DFT results

| compound | space group | system | theory | longest Cr bond length in the first coordination shell [Å] | strain along the (001) plane normal [%] |
|---|---|---|---|---|---|
| Cr3C2 | Cmcm | +1% biaxial strain in the (001) plane | DFT (r2SCAN) | 2.153 | -0.767 |